Crystal  Symmetry  Method  Result
tetragonal AuI  P4_2/ncm  rev-vdW-DF2  unit cell volume 258.5 Å³; number of formula units Z 4
CsCl-type HfCo  -  r2SCAN meta-GGA  unit cell volume 31.68 Å³; number of formula units Z 1
tetragonal Pt5AgSi  P4/mmm  LDA+SOC  cell volume 106.0 Å³; number of formula units Z 1; volume per atom 15.14 Å³
BaAgAl2  C2/m  PET-OMAD-S (machine-learned potential)  volume of the unit cell (Z = 2) 206.1 Å³
orthorhombic BaTiO3  Amm2  MACE-MPA-0 (machine-learned potential)  conventional cell volume 134.8 Å³; number of atoms in the cell 10
Fe3Sn2Pb  P-6m2  MACE-MPA-0 (machine-learned potential)  conventional cell volume 112.9 Å³; number of atoms in the cell 6
tetragonal Sc5Ag4Tl  P4/mmm  DFT (PBEsol)  conventional cell volume (10 atoms) 199.6 Å³; volume per atom 19.96 Å³
orthorhombic CuAl  Cmcm  DFT (PBEsol)  unit cell volume (8 atoms) 107.1 Å³; volume per atom 13.39 Å³
tetragonal NbNiCuAl  I-4m2  BEEF-vdW  cell volume 111.5 Å³; number of atoms in the cell 8; volume per atom 13.94 Å³
rhombohedral CrIrF6  R-3  r²SCAN+U  unit cell volume (hexagonal axes, Z = 3) 283.7 Å³
tetragonal Ba4AgZn  P4/mmm  vdW-DF-cx  volume of the unit cell (Z = 1) 240.8 Å³
monoclinic Mg4Hg2SeTe5  Cm  MACE-MPA-0 (machine-learned potential)  unit cell volume 820.7 Å³; number of atoms in the cell 24